Calculated properties

| Formula | Space group | Case | Functional | Result |
|---|---|---|---|---|
| rhombohedral La2SeF2Cl2 | R-3m, #166 | under uniaxial strain of +2.4% in the [1-100] direction, other dimensions fixed | r²SCAN+D3(BJ) | min. optical phonon freq. at Γ (imag. as negative) 52.61 cm-1 |
| hexagonal LaIr2Al3 | P6/mmm, #191 | - | GGA-PBEsol | min. optical phonon freq. at Γ (imag. as negative) 79.07 cm-1; ab-plane electron-phonon resistivity at room temperature 46.08 micro-ohm cm; phonon contribution to the c-axis resistivity at room temperature 8.323 micro-ohm cm; electron-phonon interaction constant lambda 0.442; electronic mean free path at room temperature 9.505 nm |
| CdZn3S3Te | Cm | +1.5% uniaxial strain along [100] | GGA-PBEsol | min. optical phonon freq. at Γ (imag. as negative) 26.86 cm-1 |
| trigonal ScInN2 | P3m1, #156 | - | PET-OMat-S (machine-learned potential) | min. optical phonon freq. at Γ (imag. as negative) 121.3 cm-1; isotropic average of the lattice thermal conductivity tensor at room temperature 59.76 W/mK; lattice thermal conductivity κ⊥ (normal to c) at room temperature 67.36 W/mK; c-axis lattice thermal conductivity at room temperature 44.56 W/mK; directionally averaged lattice thermal conductivity at room temperature without isotope scattering 60.04 W/mK |
| monoclinic ScSeF | C2/m, #12 | +2.25% equibiaxial strain in (001) | rVV10 | min. optical phonon freq. at Γ (imag. as negative) 83.16 cm-1 |
| AlGa3Se4F4 | P3m1 | - | HSE06+D3(BJ) | min. optical phonon freq. at Γ (imag. as negative) 60.49 cm-1 |
| tetragonal CoNi2Cd3 | P4/mmm, #123 | keeping the CoNi2Ga3 lattice | GGA-PBEsol | min. optical phonon freq. at Γ (imag. as negative) 139.1 cm-1 |
| monoclinic Ag2SiSe3 | P2_1/c, #14 | -2.4% [010] uniaxial strain | HSE | min. optical phonon freq. at Γ (imag. as negative) 19.37 cm-1 |
| CoGe2 | Cmce | +1.5% biaxial strain in the (001) plane | r²SCAN | min. optical phonon freq. at Γ (imag. as negative) 113.1 cm-1 |
| orthorhombic La2Y2O4TeSe | Amm2, #38 | +1% equibiaxial strain in (001) | GGA-PBEsol | min. optical phonon freq. at Γ (imag. as negative) 54.79 cm-1; one-third of the trace of the high-frequency dielectric tensor 6.744; zero-frequency electronic refractive index (directional average) 2.597 |
| orthorhombic Mn3FeHg2Al2 | Fmmm, #69 | - | MACE-MPA-0 (machine-learned potential) | min. optical phonon freq. at Γ (imag. as negative) 67.84 cm-1 |
| cubic HfAuZn2 | F-43m, #216 | - | vdW-DF3-opt2 | min. optical phonon freq. at Γ (imag. as negative) 115.7 cm-1 |